Ga₂Al₄Sb₃As₃ [Pmm2] by PBEsol → ΔHf -0.2 eV/atom
MgAg₇Ga₂Sn₂ [Cmmm] by r2SCAN → unscreened Drude plasma energy 7.09 eV, minimum unscreened plasma energy over polarizations 6.47 eV, lowest plasmon energy 10.39 eV, −ε1/ε2 at 633 nm 1.1, fraction of incident sunlight absorbed by an opaque specimen 22 %, visible light transmittance of a 10 nm film 24 %